PET-OMat-S+D3(BJ) (machine-learned potential) run on triclinic C3H6N8 in P-1 finished: unit cell volume = 296.8 Å³, number of atoms in the cell = 34, volume per atom = 8.729 Å³
r2SCAN run on hexagonal Y2ReTc3 in P6_3/mmc finished: unit cell volume (Z = 2) = 220.6 Å³, volume per atom = 18.38 Å³
r2SCAN run on orthorhombic Hf5BN4 in Cmcm finished: unit cell volume (40 atoms) = 473.2 Å³
PBEsol run on tetragonal Ag4CuAuBi2Te8 in I-4m2 finished: unit cell volume = 866.7 Å³, number of formula units Z = 2, volume per atom = 27.09 Å³
r2SCAN run on triclinic K2H2TeO5 in P-1 finished: unit cell volume = 302.6 Å³, number of atoms in the cell = 20
r2SCAN run on orthorhombic PrTiN2 in Pmmn finished: unit cell volume = 109.4 Å³, number of atoms in the cell = 8
PBE run on tetragonal MnRuSn4 in I422 finished: unit cell volume (Z = 2) = 241.3 Å³
r2SCAN run on tetragonal EuW2Si2N in P4/mmm finished: unit cell volume (Z = 1) = 94.56 Å³
r2SCAN run on rhombohedral Rb2TiMo3O12 in R32 finished: unit cell volume (hexagonal axes) = 813.8 Å³, number of atoms in the cell = 54
r2SCAN run on tetragonal TiTaV2Ge2 in P4mm finished: unit cell volume (Z = 1) = 90.27 Å³
LDA run on trigonal BaCa in P-3m1 finished: unit cell volume = 181.6 Å³, number of formula units Z = 2
PBEsol run on scheelite-type NaTcO4 finished: unit cell volume (24 atoms) = 329.9 Å³, volume per atom = 13.74 Å³
MACE-MPA-0 (machine-learned potential) run on cubic Ir5NiSe8 in F-43m finished: unit cell volume = 1119 Å³, number of atoms in the cell = 56, volume per atom = 19.99 Å³
rev-vdW-DF2 run on trigonal NbBiBr in P3m1 finished: unit cell volume (Z = 1) = 77.20 Å³, volume per atom = 25.73 Å³
PBE+D3(BJ) run on monoclinic Ga2SeS in C2/m finished: unit cell volume = 744.0 Å³, number of atoms in the cell = 32
BEEF-vdW run on tetragonal Pt2Zr2O in P4/mmm finished: unit cell volume = 82.11 Å³, number of formula units Z = 1, volume per atom = 16.42 Å³